r2SCAN+rVV10 gives a (010)-oriented Bi1 Cu1 O2 surface [No. 11] (top layer Bi1 Cu1 O2, then Bi1 Cu1 O2) an outer atoms move out from slab middle (Bi) of -0.13 Å and an outer atoms move out from slab middle (Cu) of -0.19 Å. r2SCAN meta-GGA predicts that a (111)-oriented L21 UAu$_{2}$In surface (top layer half a plane of In, then Au) has an outer atoms move out from slab middle (In) of -0.27 Å.